Q: What does r²SCAN with HSE06 band edges give for a missing B atom in hexagonal Bi₃(TeO₆)(BO₃) [P6₃, No. 173]?
A: The zero-phonon line for electron capture in charge state -1 is 2.22 eV and the classical activation energy for non-radiative electron capture by a centre of charge -1 is 0.02 eV.

Task: estimate the r²SCAN+rVV10 result for monoclinic V₅Te₄ [C2/m, No. 12].
Answer: average volume per atom 21.5 A^3/atom

Task: estimate the r²SCAN with HSE06 band edges result for a missing Sr atom in triclinic Sr₅Mo₂N₇ [P1̄, No. 2] (2i, frac. coords. 0.1 0.21 0.42, growth conditions minimizing the defect's E_form) (remark: further charges may be stable).
Answer: ΔHf (EF = E_VBM + Eg/2) 1.37 eV

Task: estimate the r²SCAN+SOC result for holes in Ba2BN2F [Pnma].
Answer: Seebeck coefficient at 300 K and a carrier concentration of 1e+18 cm⁻³ 611 μV K⁻¹, Seebeck coefficient at 300 K and a carrier concentration of 1e+19 cm⁻³ 414 μV K⁻¹, Seebeck coefficient at 300 K and a carrier concentration of 1e+20 cm⁻³ 225 μV K⁻¹ and Seebeck coefficient at 300 K and a carrier concentration of 1e+21 cm⁻³ 93 μV K⁻¹

Task: estimate the r²SCAN result for orthorhombic Y₆Co₂Pt [Immm, No. 71].
Answer: magnetic moment per atom 0.01 μB/atom

Task: estimate the r²SCAN result for orthorhombic YIrSi₂ [Cmcm, No. 63].
Answer: imaginary dielectric function ε2 (interband only) at 0.5 eV 48, imaginary dielectric function ε2 (interband only) at 0.75 eV 35, imaginary dielectric function ε2 (interband only) at 1 eV 25, imaginary dielectric function ε2 (interband only) at 1.25 eV 18, imaginary dielectric function ε2 (interband only) at 1.5 eV 15 and imaginary dielectric function ε2 (interband only) at 2 eV 14

Q: What does r²SCAN+SOC give for tetragonal Fe₅NiRh₂ [I4/mmm, No. 139]?
A: The orbital moment of Ni for c-axis magnetisation is 0.047 μB and the Ni orbital moment for magnetization along the a axis is 0.058 μB.

Q: What does r²SCAN+D4 give for rhombohedral La₃Pt₄ [R3̄, No. 148]?
A: The shear modulus is 25 GPa and the E is 69 GPa.

Q: What does r²SCAN+rVV10 give for hexagonal Hf₆RePb₂ [P6̄2m, No. 189]?
A: The calculated E_gap is 0.00 eV.

Q: What does r²SCAN give for Mg2CuIn [P63/mmc]?
A: The magnitude of the Cu quadrupole coupling constant is 4.08 MHz, the max. NQR freq. (Cu) is 2.04 MHz, the zz component of the In electric-field-gradient tensor in its principal axis system is 19.9 ×10²¹ V/m², the In quadrupolar asymmetry parameter ηQ is 0.00, the magnitude of the In quadrupole coupling constant is 371 MHz and the max. NQR freq. (In) is 61.8 MHz.

Task: estimate the r²SCAN+rVV10 result for InSe (0001) (P6₃/mmc) covered by MgGeAs₂ (110).
Answer: W_sep 0.203 J/m^2, minimum interfacial distance 3.40 angstrom and interface dipole Δ 0.0142 eV

Task: estimate the r²SCAN+SOC result for Bi2GeSe4 [R-3m] (remark: The undoped crystal's own electrons and holes change the coefficient by 10 μV/K or more up to 10¹⁹ per cm³ at 600 K and up to 10²⁰ at 900 K, and the second set's often at heavier doping and lower temperature too. Those values hang on the gap, and on giving electrons and holes the same relaxation time. r2SCAN usually makes a gap too narrow. HSE06 gives these bands a gap of 0.33 eV).
Answer: intrinsic Seebeck coefficient at 300 K with DOS scattering -186 μV K⁻¹, intrinsic Seebeck coefficient at 600 K with DOS scattering -154 μV K⁻¹ and intrinsic Seebeck coefficient at 900 K with DOS scattering -110 μV K⁻¹

Q: What does PBEsol give for triclinic CoAg₂Sb₈ [P1̄, No. 2] (in the unit cell of CoNi₂Sb₈)?
A: The mean nearest-neighbour (NN) spacing is 2.542 angstrom and the average distance from the Ag site to its 7 nearest neighbors is 2.801 angstrom.

Task: estimate the r²SCAN result for monoclinic RbCuMnS₃ [P2₁/m, No. 11].
Answer: ⟨q_Bader⟩(Rb) 0.82 e, ⟨q_Bader⟩(Cu) 0.51 e, ⟨q_Bader⟩(Mn) 1.35 e and ⟨q_Bader⟩(S) -0.89 e

Task: estimate the r²SCAN+rVV10 result for monoclinic Al₂Te₅ [C2/m, No. 12] (at T = 300 K).
Answer: a-axis κph within one 100 nm crystallite 0.46 W/m·K, b-axis lattice thermal conductivity of a single 100 nm grain 5.2 W/m·K and intragrain lattice thermal conductivity along c for a grain size of 100 nm 0.80 W/m·K

Task: estimate the r²SCAN result for BaSrZnP2 [Cmc21].
Answer: average volume per atom 27.0 A^3/atom

Q: What does r²SCAN give for orthorhombic BaVO₂(SeO₃)F [Pbca, No. 61]?
A: The magnitude of the V quadrupole coupling constant is 8.59 MHz, the max. NQR freq. (V) is 1.76 MHz, the zz component of the Se electric-field-gradient tensor in its principal axis system is -37.6 ×10²¹ V/m², the Se quadrupolar asymmetry parameter ηQ is 0.33, the zz component of the F electric-field-gradient tensor in its principal axis system is 5.45 ×10²¹ V/m² and the F quadrupolar asymmetry parameter ηQ is 0.19.

Task: estimate the r²SCAN result for tetragonal Sr₂Cu₆P₅ [I4/mmm, No. 139].
Answer: density of states at the Fermi level 0.19 per eV per atom

Q: What does r²SCAN with HSE06 band edges give for a Cl antisite on the O site in matlockite-type NdOCl (defect formation energy minimized over growth conditions) (remark: further charges may be stable)?
A: The defect formation energy ΔHD,q (q = +1, EF = EV) is -2.85 eV, the defect formation energy ΔHD,q (q = 0, EF = EV) is 2.61 eV and the defect formation energy ΔHD,q (q = -2, EF = EV) is 15.39 eV.

Task: estimate the r²SCAN result for LaMg4Ga2 [P42/mnm].
Answer: plasma frequency 3.54 eV, √⟨v_F²⟩ 4.53 ×10⁵ m/s, product of electrical resistivity ρ and carrier mean free path λ 19.1 ×10⁻¹⁶ Ω m², minimum plasma frequency 3.45 eV, largest principal plasma frequency 3.72 eV and ρλ along the most favorable axis 17.9 ×10⁻¹⁶ Ω m²

Q: What does r²SCAN+rVV10 give for K4InNp3Se8 [R-3m]?
A: The zz component of the In electric-field-gradient tensor in its principal axis system is -0.49 ×10²¹ V/m², the In quadrupolar asymmetry parameter ηQ is 0.00, the magnitude of the In quadrupole coupling constant is 9.08 MHz and the max. NQR freq. (In) is 1.51 MHz.

Task: estimate the r²SCAN+rVV10 result for Ag(111) on ZrO2(001) (baddeleyite structure) (remark: this method failed a lab check: a work of adhesion's change between two substrates).
Answer: W_sep 0.750 J/m^2, effective work of adhesion min(W_sep, 2γ_metal) 0.751 J/m^2 and equilibrium contact angle 113 degrees
Experiment gives Ag on ZrO2 a work of adhesion of 0.43 J/m² (liquid metal).

Q: What does r²SCAN give for orthorhombic Sr₃Mo₂N₆ [Imm2, No. 44] (at T = 300 K)?
A: The median speed of the phonons responsible for heat conduction along the easiest heat-flow direction is 2.7 km s⁻¹ and the median relaxation time τ of the heat carriers in the direction of maximum thermal conductivity is 7.2 ps.

Q: What does r²SCAN+rVV10 give for monoclinic C₃₂H₃₂N₂O₃ [C2, No. 5]?
A: The number of electrons in occupied 2p states per N atom is 3.6 and the N 2p-band center vs. VBM (occupied states) is -6.25 eV.